crystal; space group; functional; result; experiment
rhombohedral Rb4NiAs2; R-3m, No. 166; r2SCAN+rVV10; "convex hull distance ΔE_hull 21 meV/atom; atomization energy per atom 2.45 eV per atom; D_calc 3.40 g/cm³"; -
Hg2Zn2O2(SO4)2·H2O; Pbcm; r²SCAN; "convex hull distance ΔE_hull 0.0 meV/atom; atomization energy per atom 3.69 eV per atom; D_calc 5.74 g/cm³; SOC-corrected formation energy -1.284 eV per atom"; -
Na3InAs2; P21/c; r²SCAN; "convex hull distance ΔE_hull 0.0 meV/atom; atomization energy per atom 2.49 eV per atom; D_calc 3.89 g/cm³"; -
rhombohedral TlCdF3; R3c, No. 161; r²SCAN; "convex hull distance ΔE_hull 0.0 meV/atom; atomization energy per atom 3.42 eV per atom; D_calc 7.33 g/cm³; SOC-corrected formation energy -2.217 eV per atom"; TlCdF3 (perovskite (cubic), Pm-3m): density 7.309 g/cm³ (298 K, X-ray)
Cu2MnSnTeSe3; Cm; r2SCAN+rVV10; "convex hull distance ΔE_hull 41 meV/atom; atomization energy per atom 3.63 eV per atom; D_calc 5.61 g/cm³; SOC-corrected formation energy -0.404 eV per atom"; -
tetragonal ZnInAlSe4; I-4, No. 82; r2SCAN+rVV10; "convex hull distance ΔE_hull 1 meV/atom; atomization energy per atom 3.55 eV per atom; D_calc 4.93 g/cm³"; -
CaMg6MnO8; P4/mmm; r2SCAN+U; "convex hull distance ΔE_hull 94 meV/atom; D_calc 3.74 g/cm³"; -
monoclinic Pb2Cd3(SeO3)4I2; P2/c, No. 13; r²SCAN; "convex hull distance ΔE_hull 0.0 meV/atom; atomization energy per atom 3.50 eV per atom; D_calc 5.61 g/cm³; SOC-corrected formation energy -1.050 eV per atom"; -
triclinic C9H16B9CoP2; P-1, No. 2; r2SCAN+rVV10; "convex hull distance ΔE_hull 188 meV/atom; atomization energy per atom 4.81 eV per atom; D_calc 1.59 g/cm³"; -
orthorhombic Co2Mn3O8; Pmn21, No. 31; r2SCAN+U; "convex hull distance ΔE_hull 0.0 meV/atom; D_calc 5.18 g/cm³"; density 5.13 g/cm³ (orthorhombic)
orthorhombic LuTiF6; Immm, No. 71; r2SCAN+U; "convex hull distance ΔE_hull 42 meV/atom; D_calc 4.04 g/cm³"; -
tetragonal Cs5AgPoO2; P4/mmm, No. 123; r2SCAN+rVV10; "convex hull distance ΔE_hull 11 meV/atom; atomization energy per atom 2.80 eV per atom; D_calc 4.84 g/cm³; SOC-corrected formation energy -1.095 eV per atom"; -